DFT results

We ran PBEsol on Sr3NSb in Pm-3m (using the Ca3NSb cell parameters) and found that its nearest-neighbor distance averaged over all atoms is 2.600 Å and its average of the 2 shortest interatomic distances from the Sr site is 2.401 Å.
When Tl3Lu in Pm-3m (using the LuIn3 cell parameters) is calculated with PBEsol, the nearest-neighbor distance averaged over all atoms is 3.199 Å and the average of the 12 shortest interatomic distances from the Tl site is 3.199 Å.
We ran PBEsol on PdW2B2 in Immm (using the W2CoB2 cell parameters) and found that its nearest-neighbor distance averaged over all atoms is 2.014 Å and its average of the 4 shortest interatomic distances from the Pd site is 2.119 Å.
We ran PBEsol on LuB2 in P6/mmm (on the lattice of MgB2) and found that its nearest-neighbor distance averaged over all atoms is 2.008 Å and its average of the 12 shortest interatomic distances from the Lu site is 2.489 Å.
When the (11-20) surface of CuCrS2 in R3m (6.9 Å film) is calculated with PBEsol, the nearest-neighbor distance averaged over all atoms is 2.226 Å, the separation of the film's two opposite outermost atomic planes is 5.467 Å and the min. internuclear distance is 2.171 Å.
When cubic diamond (C) (+1.6% [001] uniaxial strain, lateral dimensions fixed) is calculated with PBEsol, the nearest-neighbor distance averaged over all atoms is 1.546 Å, the smallest first-neighbour distance of carbon is 1.546 Å and the maximum first-shell bond length around carbon is 1.546 Å.
When AlGa2N3 in I-4m2 (using the In2AlN3 cell parameters) is calculated with PBEsol, the nearest-neighbor distance averaged over all atoms is 2.055 Å and the average of the 4 shortest interatomic distances from the Ga site is 2.085 Å.
We ran PBEsol on ZnSe ((001) biaxial strain, ε∥ = +1.5%, ε⊥ = 0) and found that its nearest-neighbor distance averaged over all atoms is 2.466 Å, its smallest first-neighbour distance of selenium is 2.466 Å and its maximum first-shell bond length around selenium is 2.466 Å.
When a 2D sheet of ZrHf2S6 in P-31m (number of layers: 2) is calculated with PBE+D3(BJ), the nearest-neighbor distance averaged over all atoms is 2.541 Å, the thickness excluding van der Waals radii is 8.690 Å and the mean interlayer distance is 5.775 Å.
When LiVF3 in R-3 (+1% biaxial strain in the (0001) plane, other dimensions held) is calculated with PBEsol, the nearest-neighbor distance averaged over all atoms is 1.942 Å, the smallest first-neighbour distance of lithium is 1.913 Å and the maximum first-shell bond length around lithium is 2.150 Å.
When SnSi2 in I-4m2 (on the lattice of GeSi2) is calculated with PBEsol, the nearest-neighbor distance averaged over all atoms is 2.362 Å and the average of the 4 shortest interatomic distances from the Sn site is 2.446 Å.
We ran PBEsol on PtRhMo2 in P4mm (using the Ru2RhPt cell parameters) and found that its nearest-neighbor distance averaged over all atoms is 2.624 Å and its average of the 12 shortest interatomic distances from the Mo site is 2.705 Å.
We ran r2SCAN on RuZrNbC in P-6m2 (using the NbMoRuC cell parameters) and found that its nearest-neighbor distance averaged over all atoms is 2.299 Å and its average of the 3 shortest interatomic distances from the Zr site is 2.232 Å.
We ran PBEsol on LiAg in P-6m2 (on the lattice of LiPt) and found that its nearest-neighbor distance averaged over all atoms is 2.628 Å and its average of the 12 shortest interatomic distances from the Ag site is 2.673 Å.
When NiCuAl2 in R3m (on the lattice of AgCuAl2) is calculated with PBEsol, the nearest-neighbor distance averaged over all atoms is 2.541 Å and the average of the 12 shortest interatomic distances from the Ni site is 2.688 Å.
When ScAl3N4 in P3m1 (on the lattice of GaAl3N4) is calculated with PBEsol, the nearest-neighbor distance averaged over all atoms is 1.882 Å and the average of the 4 shortest interatomic distances from the Sc site is 2.000 Å.
We ran PBEsol on NaCl-type LaSe ((001) biaxial strain, ε∥ = +1.5%, ε⊥ = 0) and found that its nearest-neighbor distance averaged over all atoms is 3.010 Å, its smallest first-neighbour distance of selenium is 3.010 Å and its maximum first-shell bond length around selenium is 3.055 Å.
We ran r2SCAN on YB6 in Pm-3m (using the LaB6 cell parameters) and found that its nearest-neighbor distance averaged over all atoms is 1.856 Å and its average of the 24 shortest interatomic distances from the Y site is 3.051 Å.
When CoNaO2 in Pmmn (+2% [001] uniaxial strain, lateral dimensions fixed) is calculated with PBE, the nearest-neighbor distance averaged over all atoms is 2.008 Å, the smallest first-neighbour distance of cobalt is 1.889 Å and the maximum first-shell bond length around cobalt is 1.900 Å.
When galena (PbS) in Fm-3m (+3% biaxial strain in the (001) plane, other dimensions held) is calculated with r2SCAN, the nearest-neighbor distance averaged over all atoms is 2.987 Å, the smallest first-neighbour distance of sulfur is 2.987 Å and the maximum first-shell bond length around sulfur is 3.077 Å.
When GaAs ((111) biaxial strain, ε∥ = -4.5%, ε⊥ = 0) is calculated with PBEsol, the nearest-neighbor distance averaged over all atoms is 2.372 Å, the smallest first-neighbour distance of gallium is 2.372 Å and the maximum first-shell bond length around gallium is 2.402 Å.
We ran PBE on B5N2P3(010) in Imm2 (22.2 Å thick film) and found that its nearest-neighbor distance averaged over all atoms is 1.709 Å, its separation of the film's two opposite outermost atomic planes is 21.05 Å and its min. internuclear distance is 1.512 Å.
When rock-salt SrO in Fm-3m (-3% biaxial strain in the (001) plane, other dimensions held) is calculated with PBEsol, the nearest-neighbor distance averaged over all atoms is 2.485 Å, the smallest first-neighbour distance of strontium is 2.485 Å and the maximum first-shell bond length around strontium is 2.561 Å.
When the (11-20) surface of α-Ti in P63/mmc (4.4 Å film) is calculated with PBE, the nearest-neighbor distance averaged over all atoms is 2.725 Å, the separation of the film's two opposite outermost atomic planes is 2.740 Å and the min. internuclear distance is 2.725 Å.